## AgZnInS$_{3}$ [Cm]
HSE06 hybrid DFT results
unit cell volume (12 atoms): 277.0 Å³
volume per atom: 23.08 Å³

## Mg4S2SeTe [P4mm]
PET-MAD-S 1.6 (machine-learned potential) results
unit cell volume: 167.3 Å³
number of atoms in the cell: 8

## Na$_{8}$Ga$_{26}$N$_{25}$ [P3m1]
r2SCAN meta-GGA results
unit cell volume (Z = 1): 814.8 Å³

## Na$_{2}$Co$_{3}$Ni$_{9}$Ge$_{4}$As$_{3}$ [P-6]
DFT (PBEsol) results
unit cell volume (Z = 1): 272.2 Å³